Calculated properties

crystal; space group; system; method; result
monoclinic Hf3Zr2CrN6; #10; +1% [100] uniaxial strain; PET-OMat-S (machine-learned potential); volume 11 Å^3/atom
monoclinic Ca5P8; #12; -; r²SCAN; "average second-order on-site IFC of Ca atoms 80 N/m; average second-order on-site IFC of P atoms 162 N/m"